Calculations on hexagonal lithium phosphide with diffusion Monte Carlo on cohesion (with LDA's fixed nodes) yield a cohesive energy by diffusion Monte Carlo of 2.84 eV per atom. With diffusion Monte Carlo on cohesion (with LDA's fixed nodes), we obtain for LiSiB (P63mc) a cohesive energy by diffusion Monte Carlo of 4.182 eV per atom.